r²SCAN+rVV10 predicts that NaTh2O2Te2Cl (space group I4/mmm) has a formation energy of -2.68 eV/atom.
r²SCAN+rVV10 gives V6Si5 (010) [Ibam]/Ti (10-10) [P63/mmc] a work of separation of 4.78 J/m², a shortest distance across of 2.46 Å and a contact potential of 0.868 eV.
r²SCAN with spin–orbit coupling gives NiMn3O8 (space group R-3m) an orbital moments (spins along a, Mn) of -0.013 μB.
r²SCAN with spin–orbit coupling predicts that MnFeIrAl (space group F-43m) has an orbital moments (spins along [1 −1 1], Fe) of 0.020 μB, an orbital moments (spins along [1 −1 1], Al) of -0.007 μB and an orbital moments (spins along [110], Mn) of 0.041 μB.
r²SCAN+rVV10 with HSE06 band edges predicts that P3121 AlAsO4(0001) on Fd-3m Si(111) has a valence offset (film less substrate) of -5.08 eV and a conduction offset (film less substrate) of 0.0325 eV.
DFT-r2SCAN predicts that Ti6WIr5 (space group Cmmm) has a bulk modulus of 239 GPa.
DFT-r2SCAN gives PbSeO4 (space group P21/c) a static dielectric constant of 21.6.
r²SCAN+rVV10 gives La3MgO (space group Cmmm) a states at the Fermi level of 0.78 per eV per atom.
DFT-r2SCAN gives EuNi2Cu3 (space group P6/mmm) a mean Bader basin volume (Eu) of 17.7 Å³, a mean Bader basin volume (Ni) of 13.3 Å³ and a mean Bader basin volume (Cu) of 13.9 Å³.
DFT-r2SCAN gives the (0001) Pd25Ge9 surface (space group P-3) (outermost layer 3 Pd, subsurface Ge and, on the other side, outermost layer 3 Pd, subsurface 2 Pd) a mean surface energy of 1.47 J/m² and a mean tensile surface stress averaged over directions of 2.8 N/m.
DFT-r2SCAN gives ScNbNi2Sn2 (space group R3m) a largest Pockels coefficient of 2.30 pm/V, a largest n3r of 205 pm/V and a largest n3r over the permittivity along the field of 7.92 pm/V.
DFT-HSE06 gives the (101) Bi2OS2 surface (space group P4/nmm) (outermost layer BiS, subsurface O, from the bulk band edges) a surface ionization energy of 5.29 eV.
DFT-PBEsol predicts that Rh2CoPb (space group I4/mmm) has a density of states within about 0.2 eV of the Fermi level of 1.104 states/eV per atom, a mean Fermi velocity of 2.525 10⁵ m/s, a spin polarisation near the Fermi level of -54.75 % and a largest spin moment on one atom of 1.756 μB.
DFT-r2SCAN gives BaMg2S3 (space group Immm) (at 600 K) a lattice thermal conductivity (a) of 1.6 W/(m K), a lattice thermal conductivity (b) of 2.2 W/(m K) and a lattice thermal conductivity (c) of 1.5 W/(m K).
DFT-r2SCAN gives the (114) Y3Cu4Ge4 surface (space group Immm) a work function of 3.95 eV.
DFT-HSE06 predicts that As_Ge in Sc4Ru7Ge6 (space group Im-3m) (sublattice concentration 1/12) (remark: doubtful: it includes the strain energy of another functional's geometry) has a substitution energy of -0.92 eV.